* Fr3H2I (P-3m1): r²SCAN+rVV10 average volume per atom 40.8 Å³ per atom
* Li₂CuNiO₄ (C2/c, #15): r²SCAN+U electron effective mass me* along the b direction 2.2 m₀, electron effective mass at 7° from [101̄] 2.5 m₀, electron effective mass at 15° from [101] 4.7 m₀
* RbC₃O₃N₇ (Pca2₁, #29): DFT (r2SCAN) elastic tensor component C44 8.7 GPa, elastic tensor component C55 6.3 GPa, elastic tensor component C66 7.6 GPa
* Sn₃Cd₂HgTe₆ (P3m1, #156): hybrid DFT (HSE06) calculated band gap Eg 0.70 eV
* Ti₄RhIr₂ (R3̄m, #166), Ir-193 Mossbauer data: DFT (r2SCAN) Ir isomer shift δ (vs. Ir metal) 2.53 mm/s
* Ca₃MoO₆ (P2₁/c, #14): DFT (r2SCAN) wavenumber ν̃ of the most intense IR line 526 1/cm, maximum IR mode intensity 1334 km/mol, summed IR intensity ΣI_IR 11900 km/mol, highest longitudinal-optic (LO) polar mode frequency 750 1/cm
* amorphous Hf73Al19Ti8 oxide: r²SCAN+rVV10 (remark: a learned potential made the glass) density 8.110 g/cm^3, modulus of elasticity 137.564 GPa, average cation coordination number 5.922, average nearest-neighbor bond length 2.046 Å, energy of formation ΔEf -3.598 eV per atom
* KLiO (F-43m), on the lattice of LiAgO: MACE-MPA-0+D3(BJ) (machine-learned potential) frequency of the lowest Γ-point optical mode (negative values denote imaginary frequencies) 271.7 1/cm
* HfTi2Ru (P4/mmm): DFT (r2SCAN) free-carrier plasma frequency 4.41 eV, root mean square (RMS) electron velocity on the Fermi surface 3.73 ×10⁵ m/s, interconnect figure of merit ρλ 9.84 ×10⁻¹⁶ Ω m², minimum plasma frequency 3.65 eV, max. plasma freq. 4.75 eV, figure of merit ρλ along the optimal transport axis 8.53 ×10⁻¹⁶ Ω m²
* La₃Ni₂Ga₂ (Pbcm, #57): DFT (r2SCAN) principal EFG component Vzz at the Ni site 8.21 ×10²¹ V/m², quadrupole asymmetry parameter for nickel 0.11, unsigned quadrupole coupling constant (QCC) of Ni 32.2 MHz, highest Ni NQR frequency 16.1 MHz
* Ba2Sr6Ni (Fm-3m): DFT (r2SCAN) principal EFG component Vzz at the Ba site 0.00 ×10²¹ V/m², principal EFG component Vzz at the Sr site -2.88 ×10²¹ V/m², quadrupole asymmetry parameter for strontium 0.00, unsigned quadrupole coupling constant (QCC) of Sr 21.3 MHz, highest Sr NQR frequency 3.54 MHz, principal EFG component Vzz at the Ni site 0.00 ×10²¹ V/m²
* MgFePt6 (P4/mmm): DFT (r2SCAN) formation energy -0.47 eV per atom
* ordered TiMoGe₀.₅Si₀.₅ (P4mm, #99): DFT (PBEsol) frequency of the lowest Γ-point optical mode (negative values denote imaginary frequencies) 121.1 1/cm
* BaIn₂ (Imma, #74): r²SCAN + SOC (remark: The undoped crystal's own electrons and holes change the coefficient by 10 μV/K or more up to 10²¹ per cm³ at 300 K, up to 10²¹ at 600 K and up to 10²¹ at 900 K, and the second set's often at heavier doping and lower temperature too. Those values hang on the overlap, and on giving electrons and holes the same relaxation time. r2SCAN can close a real gap. HSE06 gives these bands no gap) 300 K thermoelectric power (TEP) without doping 1 μV/K, 600 K thermoelectric power (TEP) without doping 2 μV/K, 900 K thermoelectric power (TEP) without doping 3 μV/K
* ZrNi₉Sn₂ (P4/mmm, #123): DFT (r2SCAN) unscreened free-carrier plasma energy ħω_p 2.39 eV, lowest bare plasma energy over all polarisations 2.25 eV, position of the lowest plasmon resonance 16.08 eV, quasi-static Q_LSPR (−ε1/ε2) at 633 nm 0.42, opaque-surface solar absorptance α_sol 37 %, VLT (10 nm film) 23 %
* SrAg₂Zn (Cmcm, #63): DFT (r2SCAN) intensity reflection coefficient at 450 nm 73 %, intensity reflection coefficient at 550 nm 77 %, intensity reflection coefficient at 633 nm 74 %, intensity reflection coefficient at 650 nm 73 %
* Ca2InSb13 (Fm-3m): r²SCAN+rVV10 incompressibility 55 GPa
* ordered Hf₄.₅Ti₀.₅In (P4/mmm, #123), substitutional Ta on the Hf site (site 2 of 4), 1/18 substitution: DFT (r2SCAN) density of electronic states g(E) within roughly 0.4 eV on either side of the Fermi level 0.998 states/eV per atom
* zinc oxide (P6₃mc, #186): DFT (r2SCAN) powder SHG coefficient 12.5 pm/V, largest second-harmonic generation d coefficient for all-parallel polarisations 24.1 pm/V, Miller's delta 0.299 pm/V
* Li2TaNbO6 (Amm2), -0.5% biaxial strain in the (001) plane: DFT (PBEsol) frequency of the lowest Γ-point optical mode (negative values denote imaginary frequencies) 62.81 1/cm, lattice thermal conductivity at room temperature, averaged over x, y and z 4.481 W m⁻¹ K⁻¹, average κL at room temperature (isotopically pure) 4.522 W m⁻¹ K⁻¹
* HfPt₁₂In₃ (P4/mmm, #123): DFT (r2SCAN) average interband contribution to Im(ε) in the 800–2500 nm range 32
* LaAgTiO₄ (P4/nmm, #129): DFT (r2SCAN) density 6.37 g/cm^3, decomposition energy ΔEd (compound minus competing phases) 83 meV atom⁻¹, cohesion energy 6.07 eV per atom
* TiTa₂Ge₂Si₄ (C222, #21): DFT (PBEsol) formation energy -0.54 eV per atom
* Mn2Ru(CN)6 (P-31m): DFT (r2SCAN) largest magnetic moment from the spin density integrated over an atomic sphere 4.23 μ_B